Simulation summary

magnesium zinc sulfide MgZn₂S₃ [P31m, No. 157] by mBJ -> calculated bandgap energy 4.02 eV
OsCs₂O₂F₄ [I4/mmm, No. 139] by r2SCAN shifted to the HSE06 gap -> absorption threshold for vertical transitions at α = 1 μm⁻¹ 5.39 eV, calculated optical absorption onset relative to Eg 2.23 eV, absorption threshold for vertical transitions at α = 10 μm⁻¹ 5.78 eV, α_dir(589 nm) 0.00 per μm, maximum theoretical PV efficiency for a 0.5-micrometer-thick absorber (direct absorption only) 0.2 %
Ge₃SiO₈ [Immm, No. 71] by PBEsol (remark: without LO-TO splitting) -> top zone-centre optical mode 847 cm⁻¹
Pmmn Cu3Ge(001) on Immm CsO(010) by r2SCAN+rVV10 with HSE06 band edges (remark: this method failed a lab check: a barrier's change between two metals on one substrate) -> barrier height ΦBn 2.49 eV, barrier height ΦBp 0.73 eV